DFT results

Within RPBE, a (010)-oriented triclinic intermetallic Fe3Al3Sn2 surface (space group P-1) is found to have a RPBE ΔE_ads(*O) of -0.67 eV, a RPBE ΔE_ads(*N) of -0.35 eV and a ΔE_N* − ΔE_O* (RPBE) of 0.323 eV.